Simulation summary

Task: estimate the revTPSS result for B2 NiAl (Pm-3m).
Answer: unit cell volume (Z = 1) 23.37 Å³

Q: What does SevenNet-0 (machine-learned potential) give for BaSrZnMoO6 (F-43m, No. 216)?
A: The unit cell volume (40 atoms) is 539.7 Å³.

Q: What does DFT-r2SCAN give for RuO2 (P42/mnm, No. 136)?
A: The unit cell volume (6 atoms) is 62.35 Å³.

Task: estimate the DFT-HSE06 result for Si6CSn2Ge3 (C2, No. 5).
Answer: unit cell volume (Z = 2) 493.9 Å³

Q: What does DFT-PBEsol give for Sn6SiC (P3m1, No. 156)?
A: The unit cell volume (Z = 1) is 222.7 Å³.

Task: estimate the MACE-MPA-0 (machine-learned potential) result for ZrTiPdIn (P4mm, No. 99).
Answer: unit cell volume 75.63 Å³, number of atoms in the cell 4 and volume per atom 18.91 Å³

Task: estimate the DFT-r2SCAN result for Sr3BiI3 (R-3c, No. 167).
Answer: unit cell volume (hexagonal axes, 42 atoms) 1733 Å³

Q: What does DFT-r2SCAN give for KBi2VO6 (R3, No. 146)?
A: The unit cell volume (hexagonal axes) is 459.6 Å³ and the number of formula units Z is 3.

Task: estimate the r²SCAN+U result for NiFeNbO4F2 (Pm, No. 6).
Answer: unit cell volume (Z = 2) 201.8 Å³

Task: estimate the DFT-HSE06 result for Ba2HgO2Br2 (C2/m, No. 12).
Answer: unit cell volume (Z = 2) 375.2 Å³

Task: estimate the PET-OMat-S (machine-learned potential) result for TaMoPtNi (Pmmm, No. 47).
Answer: unit cell volume (4 atoms) 59.53 Å³

Task: estimate the optB88-vdW result for Hg2GeSe4 (C2, No. 5).
Answer: unit cell volume 393.6 Å³ and number of formula units Z 2

Q: What does HSE06+D3 give for BiZnO2Cl (P4mm, No. 99)?
A: The unit cell volume is 86.70 Å³ and the number of formula units Z is 1.

Task: estimate the LAK result for Ti2InZn (P4/mmm, No. 123).
Answer: unit cell volume 71.81 Å³ and number of formula units Z 1

Task: estimate the DFT (LDA) result for Ga2O3 (R-3, No. 148).
Answer: unit cell volume (hexagonal axes) 301.0 Å³ and number of atoms in the cell 30

Q: What does DFT-HSE06 give for Zn5CdS4Te2 (Cm)?
A: The unit cell volume (24 atoms) is 564.7 Å³ and the volume per atom is 23.53 Å³.

Task: estimate the DFT-PBEsol result for ZnSiN2 (R-3m, No. 166).
Answer: unit cell volume (hexagonal axes, Z = 3) 102.7 Å³ and volume per atom 8.556 Å³

Q: What does TM give for Pt2AgAu5 (I4/mmm, No. 139)?
A: The unit cell volume (Z = 2) is 263.9 Å³.

Q: What does r²SCAN+rVV10 give for Cs3AgI4 (P-421c)?
A: The unit cell volume (Z = 2) is 719.0 Å³ and the volume per atom is 44.94 Å³.

Task: estimate the DFT-PBEsol result for Cr2AlB2 (Cmmm, No. 65).
Answer: unit cell volume (Z = 2) 92.75 Å³ and volume per atom 9.275 Å³

Task: estimate the DFT-PBE result for WZr2TiSi4 (Pm, No. 6).
Answer: unit cell volume (Z = 1) 128.5 Å³

Q: What does DFT-PBE give for diamond cubic Si?
A: The unit cell volume (8 atoms) is 164.2 Å³.

Task: estimate the DFT-r2SCAN result for SrMgAgBi (F-43m, No. 216).
Answer: unit cell volume 437.2 Å³, number of atoms in the cell 16 and volume per atom 27.33 Å³

Task: estimate the DFT-r2SCAN result for Pt2B (P63/mmc).
Answer: unit cell volume (Z = 2) 76.74 Å³

Task: estimate the SevenNet-0 (machine-learned potential) result for Na3Li3P2 (P3m1, No. 156).
Answer: unit cell volume 157.1 Å³ and number of formula units Z 1

Q: What does DFT-HSE06 give for In3GaP3Sb (Amm2, No. 38)?
A: The unit cell volume is 422.8 Å³ and the number of atoms in the cell is 16.

Q: What does BLYP give for CaZn3O4 (P-4m2, No. 115)?
A: The unit cell volume (8 atoms) is 111.1 Å³.

Task: estimate the SevenNet-0 (machine-learned potential) result for Ba2ZrTiO6 (P4/mmm, No. 123).
Answer: unit cell volume (10 atoms) 142.5 Å³

Q: What does DFT-PBEsol give for BaReF6 (R-3, No. 148)?
A: The unit cell volume (hexagonal axes) is 545.4 Å³ and the number of atoms in the cell is 24.

Q: What does DFT (LDA) give for TaHfV2N4 (Pmm2, No. 25)?
A: The unit cell volume is 77.41 Å³ and the number of atoms in the cell is 8.

Q: What does DFT-r2SCAN give for KRh2B2 (I4/mmm, No. 139)?
A: The unit cell volume is 179.3 Å³, the number of formula units Z is 2 and the volume per atom is 17.93 Å³.

Task: estimate the DFT-r2SCAN result for Hf3TiN4 (Pm-3m).
Answer: unit cell volume 89.28 Å³, number of atoms in the cell 8 and volume per atom 11.16 Å³